When Tc2NiRu in #63 is calculated with r²SCAN, the cell volume V is 208.2 Å³ and the number of atoms in the cell is 16.